According to DFT-r2SCAN, orthorhombic GdSr2O4 [Pbam] has an isochoric molar heat capacity at 50 K of 30.1 J/(mol K), an isochoric molar heat capacity at 100 K of 78.4 J/(mol K), an isochoric molar heat capacity at 200 K of 133.0 J/(mol K), an isochoric molar heat capacity at 298 K of 153.3 J/(mol K), an isochoric molar heat capacity at 600 K of 168.7 J/(mol K) and an isochoric molar heat capacity at 1000 K of 172.2 J/(mol K).
According to DFT-r2SCAN, orthorhombic Pd2CoTe2 [Ibam] has a vibrational contribution to the entropy at 50 K of 25.5 J/(mol K), a vibrational contribution to the entropy at 100 K of 75.0 J/(mol K), a vibrational contribution to the entropy at 200 K of 146.5 J/(mol K), a vibrational contribution to the entropy at 298 K of 193.5 J/(mol K), a vibrational contribution to the entropy at 600 K of 278.5 J/(mol K) and a vibrational contribution to the entropy at 1000 K of 342.0 J/(mol K).
According to DFT-r2SCAN, hexagonal Pd2AsTe [P-6m2] has an energy above hull (E_hull) of 85 meV atom⁻¹, a cohesive energy of 3.63 eV atom⁻¹, a density of states at the Fermi energy of 0.51 per eV per atom, a bare Sommerfeld coefficient of 4.84 mJ/(mol K²), a ρ of 8.77 g cm⁻³ and a DFT+SOC formation energy of -0.287 eV atom⁻¹.
According to DFT-r2SCAN, tetragonal AuScBa [P4/nmm] has an energy above hull (E_hull) of 85 meV atom⁻¹, a cohesive energy of 3.72 eV atom⁻¹, a density of states at the Fermi energy of 1.20 per eV per atom, a bare Sommerfeld coefficient of 8.52 mJ/(mol K²), a ρ of 6.95 g cm⁻³ and a DFT+SOC formation energy of -0.594 eV atom⁻¹.
According to PBEsol+DMFT, Pt2Cu5Ni [I4/mmm] has a Sommerfeld constant of 14.808 mJ/(mol K²).
At the DFT-r2SCAN level, tetragonal Pd2La2AsPO2 [P4mm] shows a vibrational contribution to the entropy at 50 K of 32.8 J/(mol K), a vibrational contribution to the entropy at 100 K of 92.0 J/(mol K), a vibrational contribution to the entropy at 200 K of 189.6 J/(mol K), a vibrational contribution to the entropy at 298 K of 259.2 J/(mol K), a vibrational contribution to the entropy at 600 K of 392.0 J/(mol K) and a vibrational contribution to the entropy at 1000 K of 492.0 J/(mol K).
At the DFT-r2SCAN level, tetragonal Mn2ZrSi2 [I4/mmm] shows an energy above hull (E_hull) of 0.0 meV atom⁻¹, a cohesive energy of 4.92 eV atom⁻¹, a density of states at the Fermi energy of 0.41 per eV per atom, a bare Sommerfeld coefficient of 4.90 mJ/(mol K²) and a ρ of 5.90 g cm⁻³.
At the DFT-r2SCAN level, LaB2C [R-3m] shows an energy above hull (E_hull) of 22 meV atom⁻¹, a cohesive energy of 6.50 eV atom⁻¹, a density of states at the Fermi energy of 0.30 per eV per atom, a bare Sommerfeld coefficient of 2.84 mJ/(mol K²) and a ρ of 5.52 g cm⁻³.
At the r2SCAN+rVV10 level, cinnabar-type mercury selenide (HgSe) shows a static bulk modulus of 25 GPa, a bulk modulus (0 K) of 25 GPa, a bulk modulus (300 K) of 21 GPa, an isobaric heat capacity at 300 K of 49.2 J/(mol K) and a gravimetric heat capacity (T = 300 K) of 0.176 J/g·K. Measurements on HgSe (F-43m) find a bulk modulus of 48.3 GPa and a heat capacity of 49.8 J/(mol K) (300 K).
According to r2SCAN+U, TmVO3 [Pnma] has an isochoric molar heat capacity at 50 K of 14.0 J/(mol K), an isochoric molar heat capacity at 100 K of 37.0 J/(mol K), an isochoric molar heat capacity at 200 K of 75.5 J/(mol K), an isochoric molar heat capacity at 298 K of 96.5 J/(mol K), an isochoric molar heat capacity at 600 K of 116.0 J/(mol K) and an isochoric molar heat capacity at 1000 K of 121.5 J/(mol K).
At the PBEsol+DMFT level, orthorhombic Au2Mo [Cmcm] shows a Sommerfeld constant of 7.692 mJ/(mol K²).
At the DFT-r2SCAN level, orthorhombic ruthenium monoboride (RuB) [Immm] shows an energy above hull (E_hull) of 0.0 meV atom⁻¹, a cohesive energy of 6.60 eV atom⁻¹, a density of states at the Fermi energy of 0.29 per eV per atom, a bare Sommerfeld coefficient of 1.38 mJ/(mol K²) and a ρ of 9.06 g cm⁻³.